First-principles data

- tetragonal CaSbTe2 (No. 123): r2SCAN+rVV10 net magnetic moment 0.00 μB per formula unit
- CaZr63 (Im-3m): r²SCAN (remark: the magnetic order is undecided) net magnetic moment 2.53 μB per formula unit
- orthorhombic CsTlPuO4 (No. 74): r2SCAN+U net magnetic moment 0.00 μB per formula unit
- monoclinic Na3Ti2VSe6 (No. 12): r²SCAN net magnetic moment 4.00 μB per formula unit
- orthorhombic Zr3WN6 (No. 45): r2SCANh net magnetic moment 0.00 μB per formula unit
- orthorhombic SrRhO3 (No. 74): PBEsol+SOC net magnetic moment 0.83 μB per formula unit
- tetragonal Ba4PdAs2 (No. 122): r2SCAN+rVV10 net magnetic moment 0.00 μB per formula unit
- AgGeCl3 (R-3): GGA-PBE net magnetic moment 0.00 μB per formula unit
- orthorhombic TiRu2GeO8 (No. 71): r²SCAN (remark: another spin order may be lower) net magnetic moment 3.99 μB per formula unit
- monoclinic VTaNbO6 (No. 12): GGA-PBE (remark: another spin order may be lower) net magnetic moment 2.47 μB per formula unit
- orthorhombic Zr6ZnIn5 (No. 65): r²SCAN net magnetic moment 0.00 μB per formula unit
- rhombohedral Ba2PCl (No. 166): HSEsol net magnetic moment 0.00 μB per formula unit
- orthorhombic NaPd4P2 (No. 65): r2SCAN+rVV10 net magnetic moment 0.00 μB per formula unit
- βII-lithium manganese silicate: PBE+U net magnetic moment 0.00 μB per formula unit
- beta-Ga2O3 (C2/m): r2SCAN+rVV10 net magnetic moment 0.00 μB per formula unit
- monoclinic Ba2Ge2C3 (No. 12): GGA-PBEsol net magnetic moment 0.00 μB per formula unit
- orthorhombic NaZnVO4 (No. 63): PBE+U net magnetic moment 0.00 μB per formula unit
- orthorhombic KNaNiF4 (No. 42): PBE+U net magnetic moment 0.00 μB per formula unit
- cubic HoAgZn2 (No. 225): GGA-PBEsol (remark: 4f moments left out) net magnetic moment 0.00 μB per formula unit
- cubic BiCr3F12 (No. 229): PBE+U (remark: another spin order may be lower) net magnetic moment 2.99 μB per formula unit
- tetragonal VMoNi (No. 129): r²SCAN net magnetic moment 0.00 μB per formula unit
- MnFeCo4Ni2 (P3m1): DFT-LDA (remark: another spin order may be lower) net magnetic moment 7.84 μB per formula unit
- VSe (R-3m): GGA-PBE net magnetic moment 0.00 μB per formula unit
- monoclinic Ag2ZnSnTe3S (No. 8): HSEsol net magnetic moment 0.00 μB per formula unit